Within r2SCAN+D3(BJ), MgZn$_8$ (space group No. 139) is found to have a unit cell volume (Z = 2) of 260.8 Å³ and a volume per atom of 14.49 Å³.
Within r2SCANh, SrCu$_2$SiSe$_4$ (space group No. 5) is found to have a unit cell volume (16 atoms) of 375.2 Å³.
Within rev-vdW-DF2, ZrPtSe$_4$ (space group No. 10) is found to have a unit cell volume of 138.5 Å³ and a number of atoms in the cell of 6.
MgZnSn$_4$O$_{10}$ (space group No. 38) was studied in r²SCAN, where its unit cell volume equals 416.6 Å³, its number of formula units Z equals 2 and its volume per atom equals 13.02 Å³.
Within WC, MgAgZn$_2$Se$_4$ (space group No. 121) is found to have a unit cell volume of 383.0 Å³, a number of formula units Z of 2 and a volume per atom of 23.94 Å³.
Within CHGNet 0.3.0 (machine-learned potential), Pt (space group Im-3m) is found to have a unit cell volume of 32.02 Å³ and a number of atoms in the cell of 2.
Within r2SCAN+D4, Bi$_3$AsTe$_6$ (space group No. 160) is found to have a unit cell volume (hexagonal axes, 30 atoms) of 1007 Å³.
PtNi4In (space group P-6m2) was studied in GGA-PBEsol, where its unit cell volume (Z = 1) equals 76.97 Å³.
Within GGA-PBEsol, SmCoSb$_2$ (space group No. 129) is found to have a unit cell volume (8 atoms) of 178.8 Å³ and a volume per atom of 22.36 Å³.
Within r²SCAN, LuInO3 (space group R3c) is found to have a unit cell volume (hexagonal axes) of 396.3 Å³ and a number of atoms in the cell of 30.
Hf$_3$N$_4$H$_2$ (space group No. 166) was studied in r²SCAN, where its unit cell volume (hexagonal axes, Z = 3) equals 286.5 Å³.
SrPd$_2$Au$_4$ (space group No. 139) was studied in PET-MAD-S 1.6 (machine-learned potential), where its unit cell volume (Z = 2) equals 270.9 Å³.